Computed values

C15 Ir2Nd by DFT-r2SCAN => volume of the conventional unit cell (24 atoms) 447.4 Å³
perovskite GaO3Y in Pnma by DFT-r2SCAN => volume of the conventional unit cell 220.4 Å³, number of formula units Z 4
Hf2ZnNi3Al2 in P-4m2 by r²SCAN-L => volume of the conventional unit cell 114.5 Å³, number of formula units Z 1
tetragonal Co2Ti3Zn in P4/mmm by DFT-r2SCAN => volume of the conventional unit cell 84.00 Å³, number of formula units Z 1
tetragonal As2BaCoRh in I-4m2 by WC => volume of the conventional unit cell (10 atoms) 199.5 Å³, volume per atom 19.95 Å³
VRuO3 in P-1 by DFT-r2SCAN => volume of the conventional unit cell 101.4 Å³, number of atoms in the cell 10
hexagonal CaO9Sr3V2 in P-62c by PBE+U => volume of the conventional unit cell (Z = 2) 420.0 Å³
rhombohedral Ge2Sr3Te6 in R-3c by DFT-HSE06 => volume of the conventional unit cell (hexagonal axes) 2464 Å³, number of formula units Z 6
tetragonal Mg6ScY in P4/mmm by DFT-PBEsol => volume of the conventional unit cell 188.9 Å³, number of formula units Z 1
double perovskite cesium silver antimony chloride by PET-OMAD-S (machine-learned potential) => volume of the conventional unit cell (40 atoms) 1182 Å³
monoclinic C3Mg2N6Zn in C2/m by HSEsol => volume of the conventional unit cell 254.0 Å³, number of formula units Z 2
BaSrAu2As2 in I-4m2 by DFT-r2SCAN => volume of the conventional unit cell 318.4 Å³, number of formula units Z 2
cubic Cu4MgSc3 in Im-3m by DFT-r2SCAN => volume of the conventional unit cell 265.4 Å³, number of formula units Z 2, volume per atom 16.59 Å³
rhombohedral Ca4ClIN2 in R-3m by GAM => volume of the conventional unit cell (hexagonal axes) 525.0 Å³, number of formula units Z 3, volume per atom 21.87 Å³
orthorhombic silver arsenide (Ag3As) in Pmm2 by optB86b-vdW => volume of the conventional unit cell (Z = 1) 70.83 Å³
Pb4C3Ge in R3m by rev-vdW-DF2 => volume of the conventional unit cell (hexagonal axes, 24 atoms) 529.5 Å³
RaPt2 in P6/mmm by r²SCAN+rVV10 => volume of the conventional unit cell 79.71 Å³, number of formula units Z 1
Al2NP in Pmc21 by DFT-PBEsol => volume of the conventional unit cell 117.8 Å³, number of atoms in the cell 8
trigonal Cd4LuMg2NaTe8 in P-3m1 by r²SCAN+rVV10 => volume of the conventional unit cell 532.3 Å³, number of formula units Z 1, volume per atom 33.27 Å³
monoclinic Cl3LiN3Na2Sc3 in Cm by PET-MAD-S 1.6 (machine-learned potential) => volume of the conventional unit cell 371.6 Å³, number of formula units Z 2
rutile lead(IV) oxide by DFT-HSE06 => volume of the conventional unit cell (Z = 2) 83.22 Å³
tetragonal CaNO2Ta in P4mm by SCAN => volume of the conventional unit cell (5 atoms) 66.90 Å³
orthorhombic Al4As3Sb in Pmm2 by DFT-PBEsol => volume of the conventional unit cell 195.2 Å³, number of formula units Z 1, volume per atom 24.40 Å³
trigonal cesium tellurite (Cs2TeO3) in P3m1 by r²SCANh => volume of the conventional unit cell 162.8 Å³, number of formula units Z 1, volume per atom 27.14 Å³
CdCl2 in P-3m1 by PBE+D3(BJ) => volume of the conventional unit cell 74.71 Å³, number of atoms in the cell 3
rhombohedral C5Ta4Tb in R-3m by DFT-r2SCAN => volume of the conventional unit cell (hexagonal axes) 357.0 Å³, number of atoms in the cell 30
rhombohedral As3Ba8I4Rh in R-3m by r²SCAN+rVV10 => volume of the conventional unit cell (hexagonal axes, Z = 3) 1927 Å³
hexagonal C2GeSnZr4 in P-6m2 by DFT-r2SCAN => volume of the conventional unit cell 138.5 Å³, number of formula units Z 1, volume per atom 17.31 Å³
tetragonal CuGaMg2S4 in I-42m by DFT (LDA) => volume of the conventional unit cell 314.9 Å³, number of atoms in the cell 16
hexagonal AuS7SnTb3 in P63 by DFT-r2SCAN => volume of the conventional unit cell 524.4 Å³, number of formula units Z 2
monoclinic CN5Ti6 in C2/m by PET-OMat-S (machine-learned potential) => volume of the conventional unit cell 233.2 Å³, number of atoms in the cell 24
Nb2Mn3Ge in R-3m by DFT-HSE06 (remark: doubtful) => volume of the conventional unit cell (hexagonal axes) 294.6 Å³, number of atoms in the cell 18